Simulation summary

Calculations on MgI2·2H2O (space group #12) with r2SCAN+rVV10 yield a mean electron effective mass of 0.31 m_e.
Calculations on ordered PbZr0.4Ti0.6O3 (space group #25) with r²SCAN yield a mean electron effective mass of 3.00 m_e.
With r²SCAN, we obtain for BaAl(BO3)F2 (space group P63/m) a mean electron effective mass of 0.47 m_e.
With r2SCAN+rVV10, we obtain for C10H8Br2CdI2N2 (space group #14) a mean electron effective mass of 8.30 m_e.
Calculations on IrF3 (space group R-3c) with r²SCAN yield a mean electron effective mass of 3.50 m_e.
With r²SCAN, we obtain for SrZnOTe (space group #186) a mean electron effective mass of 0.23 m_e.
Calculations on KLiFeCl4 (space group #4) with r2SCAN+U+rVV10 yield a mean electron effective mass of 9.70 m_e.
Calculations on PbSnWO6 (space group #163) with r²SCAN yield a mean electron effective mass of 0.64 m_e.